| compound | symmetry | system | method | remark | result |
|---|---|---|---|---|---|
| Ga2O3 glass | - | interstitial N atom | hybrid DFT (HSE06) | this method failed its lab check; a learned potential made the glass | standard deviation of the (+1/0) charge transition level above the VBM across sites 0.43 eV; standard deviation of the (0/-1) charge transition level above the VBM across sites 0.55 eV; standard deviation of the (-2/-3) charge transition level above the VBM across sites 0.37 eV; standard deviation of the (+1/-1) charge transition level above the VBM across sites 0.31 eV; standard deviation of the (0/-2) charge transition level above the VBM across sites 0.10 eV; standard deviation of the (-1/-3) charge transition level above the VBM across sites 0.28 eV |
| RbLiFe2Br8 | C2/m | - | r2SCAN+U+rVV10 shifted to the HSE06 gap | - | E_onset (direct absorption, α = 1/μm) 2.95 eV; calculated optical absorption onset relative to E_g 0.09 eV; E_onset (direct absorption, α = 10/μm) 3.21 eV; optical absorption coefficient for vertical transitions at a wavelength of 589 nm 0.00 per μm; theoretical maximum power conversion efficiency of a 0.5 μm thick solar cell from direct absorption 5.0 % |
| monoclinic HfO2 | - | substitutional Ca on the Hf site next to substitutional Mg on the Hf site | hybrid DFT (HSE06) | the host may rearrange around Ca_Hf–Mg_Hf(0) | metastable transition level ε(0/1−) measured from the VBM 1.42 eV; metastable transition level ε(0/1−) measured down from the CBM 4.27 eV |
| Sc3InS6 | R3 | - | DFT (r2SCAN) | signs depend on the cell's orientation | d33 coefficient for second-harmonic generation -9.16 pm/V; d22 coefficient for second-harmonic generation 9.01 pm/V; d31 coefficient for second-harmonic generation -1.73 pm/V; d11 coefficient for second-harmonic generation 0.70 pm/V |
| Ba3MgO | Pm-3m | - | SOGGA | - | density of states within about 0.2 eV of the Fermi energy 1.011 states/eV per atom; Voigt–Reuss–Hill shear modulus 13.25 GPa; aggregate Young's modulus Y (VRH) 34.62 GPa; c11 39.20 GPa; c12 25.13 GPa; c44 20.21 GPa |
| K2B12H12 | Fm-3 | at 300 K | DFT (r2SCAN) | - | phonon frequency below which 50% of the heat is carried for a grain size of 100 nm 55 cm⁻¹; phonon frequency below which 90% of the heat is carried for a grain size of 100 nm 99 cm⁻¹ |
| La2Cr2O3S2 | I4/mmm | - | DFT (r2SCAN) | not the ground state | lowest optical-branch frequency at the BZ center (negative for an imaginary mode) 65.27 cm⁻¹ |
| K2Na(NH2)3 | P4_2/m | (100) facet, top layer half a plane of K, then Na | DFT (r2SCAN) | - | E_surf 0.30 J/m2 |
| Tl2Ag2TiSe4 | C222 | - | hybrid DFT (HSE06) | - | calculated bandgap energy 1.92 eV |
| Ca2GaGe2 | P4/mbm | - | DFT (r2SCAN) | - | real part of the dielectric constant at a wavelength of 633 nm -2.2; imaginary relative permittivity (2nk) at 633 nm 18 |
| KTlSn | C2/m | - | DFT (r2SCAN) | - | Sn–Sn nearest-neighbor distance 2.91 Å; distance between the nearest thallium and tin atoms 3.05 Å; distance between the nearest potassium and thallium atoms 3.59 Å |
| Fe2AuAl3 | P4/mmm | - | DFT (r2SCAN) | - | electron occupation of the 3d subshell per iron atom 7.1; centre of gravity of the occupied Fe 3d states with respect to the Fermi energy -1.82 eV; electron occupation of the 5d subshell per gold atom 9.6; centre of gravity of the occupied Au 5d states with respect to the Fermi energy -5.94 eV; electron occupation of the 3p subshell per aluminum atom 2.4; centre of gravity of the occupied Al 3p states with respect to the Fermi energy -4.33 eV |
| In2AlBSb4 | Amm2 | - | DFT-LDA | - | density of states within about 0.2 eV of the Fermi energy 0.062 states/eV per atom |
| LaAuO | R-3m | - | DFT (r2SCAN) | - | G 31.9 GPa; Young's modulus (Y) 85.1 GPa; ν 0.33; density 9.16 g/cm³; incompressibility K 85.0 GPa; universal elastic anisotropy (A_U) 1.3 |
| C28H24CoN6O8 | P-1 | - | r2SCAN+rVV10 | - | calculated bandgap energy 1.71 eV |
| Mn2Rh3Bi | P-3m1 | - | DFT (PBEsol) | - | total magnetic moment per atom 1.54 μ_B/atom |
| Tl3Pb2PaS6 | C2/m | - | r2SCAN+rVV10 | - | conduction-band effective mass at 8° from [101] 12 m0; conduction-band effective mass at 5° from [10−1] 40 m0; electron effective mass m_e* along the b direction 41 m0 |
| CdAm6Si2S14 | P3 | - | DFT (r2SCAN) | - | EFG tensor eigenvalue V_zz for Cd 1.02 ×10²¹ V/m²; η_Q(Cd) 0.00 |
| Y3Rh2CuIn3 | P-62m | - | DFT (r2SCAN) | - | ΔH_f -0.75 eV atom⁻¹ |
| MnAu6 | P4/mmm | - | DFT (r2SCAN) | - | mean Bader basin volume V_Bader of Mn 10.9 Å^3; mean Bader basin volume V_Bader of Au 19.9 Å^3 |
| TiRuP | P-62m | (10-10) facet, 21.5 Å film | DFT-LDA | - | WF 4.15 eV |
| TiTaCrRu | P4mm | - | DFT (r2SCAN) | - | distance between the nearest titanium and chromium atoms 2.66 Å; distance between the nearest tantalum and chromium atoms 2.67 Å; distance between the nearest titanium and ruthenium atoms 2.68 Å |
| Ag2Sc2SnS6 | C2/m | - | DFT (r2SCAN) | - | electron DOS mass m_de 1.7 m0; conduction band effective density of states N_c at 300 K 5.7e+19 cm⁻³; energy difference between the first and second conduction bands 1.06 eV; hole effective mass m_p* 0.80 m0; m*_DOS,h 1.4 m0; N_v at 300 K 4.2e+19 cm⁻³ |
| type-II clathrate Na3Si17 | - | - | optB86b-vdW | - | ΔH_f 0.00 eV atom⁻¹ |